First-principles data

Ti2MoSi in Ama2, (122)-oriented surface | r²SCAN | surface energy γ 2.22 J/m²
RbBe2F5 in C2, at 300 K | r²SCAN | phonon frequency below which 90% of the heat is carried 498 cm^-1
C10H22N4O10 in C2 | HSE | computed energy band gap 4.44 eV
Cs3PuF7 in Cm | r2SCAN shifted to the HSE06 gap | refractive index at 589 nm for light polarized almost perpendicular to the bc plane 1.47 | n at 589 nm along the indicatrix axis 4° from the crystallographic c axis 1.48 | refractive index along the b axis at 589 nm 1.48
CsAgHg2Cl6 in C2/c | r2SCAN+rVV10 | n(Cl 3p) per atom summed over filled states 5.6 | mean energy of the filled chlorine 3p states measured from the valence band edge -2.20 eV
ordered Ba1.5Sr1.5Mg in Immm | r²SCAN | G-modulus 8.5 GPa | elastic modulus 20.9 GPa | Poisson's ratio 0.22 | calculated density 2.97 g cm⁻³ | bulk modulus 12.6 GPa | universal anisotropic index 0.49
Fe6Ge5 in C2/m, (001) surface | r²SCAN | surface energy γ 1.29 J/m²
SrZn4 in Cmcm | r²SCAN | density of states at the Fermi energy 0.50 per eV per atom
LaIr4In2Ge4 in I-42m | r²SCAN | n(In 5s) per atom summed over filled states 1.2 | E_F-referenced center of mass of the occupied In 5s partial DOS -6.00 eV | n(In 5p) per atom summed over filled states 1.8 | E_F-referenced center of mass of the occupied In 5p partial DOS -4.07 eV | n(Ge 4s) per atom summed over filled states 1.4 | E_F-referenced center of mass of the occupied Ge 4s partial DOS -9.35 eV
Ag3ClI2 in Imm2 | N12-SX | computed minimum direct band gap 2.248 eV
orthorhombic CaBr2 | revTPSS | computed energy band gap 4.92 eV
bunsenite (NiO) | sX-LDA (remark: not the ground state) | magnetization M 1.00 μ_B/atom
Mn2Fe(PO4)3 in Pm | r2SCAN+U | V/N 11.4 Å^3/atom
Ti3MoIr in Cmcm | r²SCAN | Fermi-level density of states g(E_F) in the presence of SOC 0.36 per eV per atom
YFe4Ge2 in Pnnm, spin polarization neglected | r²SCAN | V/N 13.7 Å^3/atom
Sr4FeCuZn2Ge4 in P3m1 | r²SCAN | magnetization M 0.00 μ_B/atom